Simulation summary

Formula; Symmetry; Method; Result
CeCuSi; P63/mmc; DFT (PBE); unit cell volume (6 atoms) 119.7 Å³
La5Si2Bi; I4/mcm; r2SCAN meta-GGA; "unit cell volume (Z = 4) 989.8 Å³; volume per atom 30.93 Å³"
Ti6CoIr; Pm-3; DFT (PBE); "unit cell volume 122.8 Å³; number of formula units Z 1"
PtSi; P63mc; r2SCAN meta-GGA; unit cell volume (Z = 2) 76.70 Å³
NiCuAl3; Cmcm; r2SCAN meta-GGA; unit cell volume (Z = 4) 280.4 Å³
SbAsO4; I41/a; r²SCAN+rVV10; "unit cell volume 287.8 Å³; number of atoms in the cell 24"
In5PAs4; I4/mmm; MACE-MPA-0 (machine-learned potential); "unit cell volume (20 atoms) 458.6 Å³; volume per atom 22.93 Å³"
Ba2ZnCuP2; P-6m2; PET-OMat-S (machine-learned potential); unit cell volume (6 atoms) 147.1 Å³
TaMoSe3Te; P3m1; rVV10; "unit cell volume 140.1 Å³; number of formula units Z 1"
Ba2Au4InSi3; P-4m2; AM05; "unit cell volume (10 atoms) 219.7 Å³; volume per atom 21.97 Å³"
Sc10Al3Sn3; P-62m; DFT (PBE); "unit cell volume 365.4 Å³; number of atoms in the cell 16"
NbV3O10; P1; DFT (PBEsol); unit cell volume (14 atoms) 149.6 Å³
InTi2AlSb4; R3m; GAM; "unit cell volume (hexagonal axes) 713.9 Å³; number of formula units Z 3"
TiAgCuRu; P4mm; MACE-MPA-0 (machine-learned potential); "unit cell volume 60.55 Å³; number of atoms in the cell 4; volume per atom 15.14 Å³"
GeS2; P42/nmc; MACE-MPA-0+D3(BJ) (machine-learned potential); unit cell volume (Z = 2) 131.9 Å³
K2ZnSiO4; Pc; DFT (PBE); "unit cell volume 244.2 Å³; number of atoms in the cell 16"